* Ca2TaVO6 in P-1: r²SCAN+U sizes of spin moments (with spin-orbit coupling, V) 1.51 μB
* Pb2ZnNiO6 in No. 146: r²SCAN+U sizes of spin moments (with spin-orbit coupling, Ni) 1.68 μB
* CeInGa2I6 in R3: r²SCAN+U sizes of spin moments (with spin-orbit coupling, Ce) 1.02 μB, net spin moment (with spin-orbit coupling) 0.99 μB per formula unit
* Tl2SnVF6 in No. 59: r²SCAN+U sizes of spin moments (with spin-orbit coupling, V) 2.22 μB, net spin moment (with spin-orbit coupling) 3.00 μB per formula unit
* CaTa2F11 in Ibam: r²SCAN sizes of spin moments (with spin-orbit coupling, Ta) 0.19 μB, net spin moment (with spin-orbit coupling) 0.96 μB per formula unit
* Cs3Ta2OCl10 in No. 139: r²SCAN+rVV10 sizes of spin moments (with spin-orbit coupling, Ta) 0.17 μB, net spin moment (with spin-orbit coupling) 0.95 μB per formula unit
* UIr2Zn20 in No. 227: r²SCAN sizes of spin moments (with spin-orbit coupling, U) 2.12 μB, net spin moment (with spin-orbit coupling) 2.24 μB per formula unit
* K2SrNpTe4 in No. 10: r²SCAN+rVV10 sizes of spin moments (with spin-orbit coupling, Np) 3.12 μB
* TiW2 in No. 69: r²SCAN sizes of spin moments (with spin-orbit coupling, Ti) 0.24 μB
* Am4OBr6 in P63mc: r²SCAN+rVV10 sizes of spin moments (with spin-orbit coupling, Am) 5.91 μB, net spin moment (with spin-orbit coupling) 27.46 μB per formula unit
* LaPu2I6 in No. 12: r²SCAN+rVV10 sizes of spin moments (with spin-orbit coupling, Pu) 5.27 μB, net spin moment (with spin-orbit coupling) 12.13 μB per formula unit
* K2PuCl6 in No. 2: r²SCAN+rVV10 sizes of spin moments (with spin-orbit coupling, Pu) 3.66 μB, net spin moment (with spin-orbit coupling) 3.85 μB per formula unit
* CsTl2Cu2F7 in No. 71: r²SCAN sizes of spin moments (with spin-orbit coupling, Cu) 0.72 μB
* CaTaWO6 in No. 102: r²SCAN+U sizes of spin moments (with spin-orbit coupling, W) 0.42 μB, net spin moment (with spin-orbit coupling) 0.98 μB per formula unit
* Na2UNp2Se6 in No. 12: r²SCAN+rVV10 sizes of spin moments (with spin-orbit coupling, U) 2.04 μB, sizes of spin moments (with spin-orbit coupling, Np) 3.50 μB, net spin moment (with spin-orbit coupling) 9.65 μB per formula unit
* C3H7O8Yb in No. 2: r²SCAN+rVV10 sizes of spin moments (with spin-orbit coupling, Yb) 0.87 μB, net spin moment (with spin-orbit coupling) 0.92 μB per formula unit